We ran r²SCAN on C4H6AgN3 (space group I-42d, #122) and found that its NLO coefficient d_powder is 0.40 pm/V, its largest second-harmonic generation d coefficient for all-parallel polarisations is 0.54 pm/V and its Miller δ is 0.046 pm/V.